DFT results

crystal	symmetry	theory	result
CoO2	P-3m1	DFT-PBE	volume of the unit cell 36.03 Å³; number of atoms in the cell 3; volume per atom 12.01 Å³
RuRh3	I4/mmm	r2SCAN+D3(BJ)-ATM	unit cell volume (Z = 2) 108.6 Å³; volume per atom 13.57 Å³
YNi2B2	Fddd	DFT-PBEsol	unit cell volume 481.3 Å³; number of formula units Z 8; volume per atom 12.03 Å³
K2PtC2	P-3m1	DFT-PBEsol	volume of the unit cell (5 atoms) 115.8 Å³
AlP	P-6m2	PET-OMat-S (machine-learned potential)	cell volume V (2 atoms) 33.62 Å³
LaYAl2O6	P-3m1	SevenNet-0 (machine-learned potential)	unit cell volume 129.2 Å³; number of atoms in the cell 10
Ti3O3N2	Cmcm	HSE06+D3	volume of the unit cell (32 atoms) 353.6 Å³
1T-WS2	-	vdW-DF2	cell volume V (3 atoms) 60.92 Å³; volume per atom 20.31 Å³
Cs2ZrO3	Cmme	r2SCAN+rVV10	unit cell volume 611.8 Å³; number of formula units Z 4
Tl2Mo2O7	P-1	r2SCAN+rVV10	unit-cell volume (Z = 2) 372.5 Å³
CaAu2	Fd-3m	DFT-r2SCAN	conventional cell volume (24 atoms) 509.5 Å³; volume per atom 21.23 Å³
rocksalt ScN	-	DFT-PBEsol	cell volume (Z = 4) 89.47 Å³
EuY2UN4	P21/m	DFT-r2SCAN	unit-cell volume 482.9 Å³; number of atoms in the cell 32; volume per atom 15.09 Å³
hexagonal Li2O2	P63/mmc	DFT-PBE	conventional cell volume (Z = 2) 66.48 Å³
BaLa2PtO5	P4/mbm	DFT-r2SCAN	volume of the conventional unit cell (Z = 2) 283.7 Å³
PdRhRu12	P2/m	GFN1-xTB (tight binding)	volume of the conventional unit cell (Z = 1) 199.4 Å³; volume per atom 14.24 Å³
AgCuCdGeSe3S	P1	DFT-r2SCAN	unit cell volume 190.1 Å³; number of atoms in the cell 8; volume per atom 23.77 Å³
PoTe	P3221	r2SCAN+rVV10	conventional cell volume 214.6 Å³; number of formula units Z 3
Sc4Ir3	R-3m	PET-OMat-S (machine-learned potential)	unit cell volume (hexagonal axes, Z = 3) 396.8 Å³; volume per atom 18.90 Å³
Mn2AuIn	P4/mmm	MACE-MPA-0 (machine-learned potential)	unit cell volume (Z = 1) 68.42 Å³
Zr4PtZn	Cmmm	DFT-PBEsol	unit-cell volume 235.5 Å³; number of formula units Z 2
Si7Ge	P-43m	DFT-PBEsol	conventional cell volume 163.3 Å³; number of formula units Z 1
perovskite KZnF3	-	DFT-PBEsol	unit cell volume (Z = 1) 66.55 Å³
GaS	P-6m2	r2SCAN+D3(BJ)	volume of the conventional unit cell 171.5 Å³; number of formula units Z 4; volume per atom 21.43 Å³
Ba2In7Al	P-4m2	DFT-r2SCAN	unit-cell volume 294.4 Å³; number of formula units Z 1; volume per atom 29.44 Å³
GaH2F	P4/mmm	SCAN	conventional cell volume 44.60 Å³; number of atoms in the cell 4
Ta4Mn3Os	Pmmm	DFT-r2SCAN	conventional cell volume 117.0 Å³; number of atoms in the cell 8
GaBP2	R3m	DFT (LDA)	conventional cell volume (hexagonal axes, Z = 3) 184.0 Å³; volume per atom 15.34 Å³
NiPdGe	P-62m	DFT-r2SCAN	conventional cell volume (Z = 3) 120.3 Å³
AuCuSn2	P-3m1	optB88-vdW	volume of the conventional unit cell (Z = 1) 86.87 Å³
CaLa6Mg2	C2/m	DFT-r2SCAN	cell volume 639.9 Å³; number of formula units Z 2
Pt3Au	Pm-3m	MACE-MPA-0 (machine-learned potential)	unit cell volume 64.48 Å³; number of atoms in the cell 4